compound, space group, system, method, remark, migration barrier (within the (0 0 1) plane) [eV]
AlN, P6₃mc, "Sbᵢ diffusion, wurtzite, q = -1", HSE, "r2SCAN's barrier changed by +0.52 eV from the smaller supercell to the larger, so it may not be converged in the cell's size", 2.21